{"formula": "Mn₃O₅", "sg": "P1̄, No. 2", "xc": "r2SCAN+U", "remark": "the magnetic order is undecided", "total spin moment [μB/formula unit]": 11.00}
{"formula": "Sn₄AuRb₄Cs", "sg": "I4̄, No. 82", "xc": "r2SCAN", "net magnetic moment [μB per formula unit]": 0.00}
{"formula": "GdOH", "sg": "P4/nmm, No. 129", "xc": "DD-RSH-CAM", "remark": "other calculations of this phase find no net moment", "total magnetic moment [μB per formula unit]": 7.00}
{"formula": "Er₂Na₃Cl₉", "sg": "R32, No. 155", "xc": "r2SCAN", "remark": "4f moments left out", "net moment [μB per formula unit]": 0.00}
{"formula": "Al₂Co₃Fe", "sg": "P4/mmm, No. 123", "xc": "BLYP", "net magnetic moment per formula unit [μB]": 5.10}
{"formula": "Pd₈V₂Nb", "sg": "C2/m, No. 12", "xc": "r2SCAN", "total magnetic moment [μB/formula unit]": 0.00}
{"formula": "ErSeI", "sg": "Pmmn", "xc": "r2SCAN+rVV10", "remark": "4f moments left out", "net moment [μB per formula unit]": 0.00}
{"formula": "ZrPb₂O₆", "sg": "Pbcn, No. 60", "xc": "HSE06", "net magnetic moment per formula unit [μB]": 0.00}
{"formula": "AlMgLi₂NaS₄", "sg": "Cc, No. 9", "xc": "r2SCANh", "magnetic moment [μB per formula unit]": 0.00}
{"formula": "Mn3Ag2", "sg": "I4/mmm", "xc": "PBEsol+SOC", "remark": "another spin order may be lower", "total magnetic moment per formula unit [μB]": 10.81}
{"formula": "Al₂Fe₇", "sg": "P3̄m1, No. 164", "xc": "SCAN+rVV10", "net moment [μB/formula unit]": 16.94}
{"formula": "Ti₂NiTe₅", "sg": "C2/m, No. 12", "xc": "r2SCAN+rVV10", "remark": "the magnetic order is undecided", "total spin moment [μB/formula unit]": 0.19}